r2SCAN meta-GGA predicts that zinc-blende MgTe has a cell volume (Z = 4) of 270.4 Å³.

DFT (PBE) predicts that delta-WN has a cell volume (2 atoms) of 20.67 Å³.

r²SCAN+rVV10 predicts that BaSr(O2)2 (C2/m) has a cell volume of 182.3 Å³ and a number of formula units Z of 2.

r²SCAN+rVV10 gives MgCdS$_{2}$ (Cmmm) a cell volume of 395.8 Å³, a number of formula units Z of 4 and a volume per atom of 24.74 Å³.

DFT-LDA gives InSbSe$_{2}$Te (R3m) a cell volume (hexagonal axes) of 399.2 Å³, a number of formula units Z of 3 and a volume per atom of 26.61 Å³.

MACE-MPA-0 (machine-learned potential) gives Ba2SrHf3O9 (Cmmm) a cell volume of 439.3 Å³, a number of atoms in the cell of 30 and a volume per atom of 14.64 Å³.

r²SCAN+rVV10 gives Pa(BH$_{4}$)$_{4}$ (I-42m) a cell volume of 291.5 Å³ and a number of atoms in the cell of 42.

r2SCAN meta-GGA predicts that GaAlBAs$_{3}$ (Cm) has a cell volume (Z = 2) of 234.3 Å³ and a volume per atom of 19.53 Å³.

TPSS predicts that VWPt2 (Cmmm) has a cell volume (8 atoms) of 117.3 Å³ and a volume per atom of 14.66 Å³.

revTPSS predicts that Tl$_{3}$OI (Pm-3m) has a cell volume (5 atoms) of 146.4 Å³.

r2SCAN meta-GGA gives MnCo$_{7}$ (P-6m2) a cell volume of 88.80 Å³, a number of atoms in the cell of 8 and a volume per atom of 11.10 Å³.

vdW-DF-C09 predicts that Mg2STe (Pmc21) has a cell volume (8 atoms) of 224.0 Å³ and a volume per atom of 28.00 Å³.

r2SCAN meta-GGA gives NiCuZn2 (P4/mmm) a cell volume of 48.12 Å³, a number of formula units Z of 1 and a volume per atom of 12.03 Å³.

PBEsol+D3(BJ) predicts that Cs$_{4}$Rb$_{2}$SbP (P-6m2) has a cell volume of 343.2 Å³ and a number of formula units Z of 1.

rev-vdW-DF2 predicts that RuBi$_{4}$Br$_{2}$ (I4/m) (remark: doubtful: the cell's symmetry or starting geometry may have kept it from a lower structure) has a cell volume (28 atoms) of 879.4 Å³.

PET-MAD-S 1.6 (machine-learned potential) gives delta-HAlO$_{2}$ (Pmn2$_{1}$) a cell volume of 56.53 Å³, a number of atoms in the cell of 8 and a volume per atom of 7.066 Å³.